Simulation summary

## Ba2RuInO6 [Fm-3m]
B1WC results
remark: not the ground state
calculated band gap: 2.07 eV

## Hf2TeSe6 [P-31m]
PBEsol+SOC results
calculated band gap: 1.08 eV

## Cu2GeCl6 [R-3]
DFT (LDA) results
calculated band gap: 0.61 eV

## C18H8O2S2 [P21/c]
hybrid DFT (HSE06) results
calculated band gap: 1.83 eV

## CaCdPH [P63mc]
r2SCAN-L results
calculated band gap: 1.44 eV

## KAtBr4 [I4/mcm]
hybrid DFT (HSE06) results
calculated band gap: 2.77 eV

## Fe2Ni5Pt2 [C2/m]
DFT (r2SCAN) results
calculated band gap: 0.00 eV

## SrLa4Cr5O15 [C2/m]
hybrid DFT (HSE06) results
calculated band gap: 0.91 eV

## Ge4SO7 [R3]
DFT (PBEsol) results
calculated band gap: 0.47 eV

## cristobalite-type BAsO4 [I-4]
hybrid DFT (HSE06) results
calculated band gap: 6.83 eV

## La2ZnSn2 [C2/m]
hybrid DFT (HSE06) results
calculated band gap: 0.00 eV

## Na3Y2MoO6 [C2/m]
r2SCAN+U results
calculated band gap: 3.47 eV

## Pa3SiN6 [Cmc21]
hybrid DFT (HSE06) results
calculated band gap: 0.76 eV

## LiAsF6·3H2O [P63mc]
hybrid DFT (HSE06) results
calculated band gap: 6.26 eV

## Sr3Al2Bi4 [C2/c]
r2SCAN+rVV10 results
calculated band gap: 0.53 eV

## RhV3Te8 [C2/m]
hybrid DFT (HSE06) results
calculated band gap: 0.00 eV

## fluorite-type BaBr2
DFT (PBEsol) results
calculated band gap: 4.58 eV

## ilmenite (FeTiO3)
BEEF-vdW results
calculated band gap: 0.00 eV

## RbLiSe [P-6m2]
AM05 results
calculated band gap: 2.05 eV

## W4P3Te2 [R3m]
r2SCAN+D4 results
calculated band gap: 0.00 eV

## BeMg3Te4 [I-42m]
AM05 results
calculated band gap: 2.47 eV

## Sr4RhAg, film, in (010) orientation,, ≈14-Å-thick layer with the outermost Sr substituted by La, indices in the ordered crystal's lattice basis
hybrid DFT (HSE06) results
calculated band gap: 0.00 eV

## ZnAl2O4 spinel [Fd-3m]
GW (G0W0 from r2SCAN) results
calculated band gap: 6.89 eV

## CaAs4 [P41212]
hybrid DFT (HSE06) results
calculated band gap: 1.73 eV